First-principles data

r²SCAN gives Eu3AuO6 (europium gold oxide) [P-1] a mean electron effective mass of 27.00 electron masses.

vdW-DF-cx predicts that rhodium ditelluride (RhTe2) [Pnnm] has a formation energy of -0.4 eV per atom.

r²SCAN gives the Cr-Mn-Rh-Zn compound CrMnRhZn [F-43m] a permittivity at 633 nm (ε1) of -0.87 and a permittivity at 633 nm (ε2) of 18.

r2SCAN+rVV10 predicts that Ag2CuSbO4 [P-1] has a calculated band gap of 0.0 eV.

PBEsol gives the Sr-Au compound SrAu [R-3m] (remark: without LO-TO splitting) a highest zone-center phonon frequency of 133 cm⁻¹.

r²SCAN predicts that the Pt-Cu-Sn compound Pt6CuSn [Fm-3m] has a mean Bader basin volume (Pt) of 16.7 Å³, a mean Bader basin volume (Cu) of 10.5 Å³ and a mean Bader basin volume (Sn) of 12.7 Å³.

WC predicts that In2Ga3AlAs6 (indium gallium aluminum arsenide) [P-4m2] (remark: doubtful: the gap is so narrow that the bands may be crossed or inverted) has a calculated smallest direct gap of 0.136 eV.

r2SCAN+rVV10 predicts that NdHSe [P4/nmm] has a volume of 18 Å³ per atom.

r²SCAN gives LuTc2 Laves phase an absorption of a small sphere in water (400 to 700 nm) of 12 μm²/μm³ and an absorption of a small sphere in water (700 to 1350 nm) of 3.0 μm²/μm³.

Boltzmann equation in r2SCAN+rVV10 gives AlGe2Si2As [Pmn21] a share of the lattice thermal conductivity that is tunnelling between modes at 300 K by the Boltzmann equation in r2SCAN of 1.79 %, a mean width of the phonons, as a share of their frequency, at 300 K by the Boltzmann equation in r2SCAN of 0.19 % and a mean lattice thermal conductivity in r2SCAN with dispersion forces at 300 K of 68.6 W/(m K).

HSE06 predicts that the Ir-Rh-Pt compound IrRh2Pt [I4/mmm] has a calculated band gap of 0.0 eV.

r²SCAN predicts that D022 VPd3 [I4/mmm] has a percent change of axes for 1 percent of volume (a) of 0.33 and a percent change of axes for 1 percent of volume (c) of 0.34.